Calculated properties

| formula | symmetry | method | result |
|---|---|---|---|
| aluminum nitride (AlN) | Fm-3m | WC | volume of the conventional unit cell (8 atoms) 67.11 Å³ |
| iron(II) sulfide (FeS) | P2/c | r²SCAN | volume of the conventional unit cell 157.9 Å³; number of formula units Z 4 |
| Zn$_{2}$GaSe$_{3}$Br | P1 | LDA | volume of the conventional unit cell 651.6 Å³; number of atoms in the cell 28; volume per atom 23.27 Å³ |
| TiCuAg | I4mm | r²SCAN | volume of the conventional unit cell (6 atoms) 90.34 Å³; volume per atom 15.06 Å³ |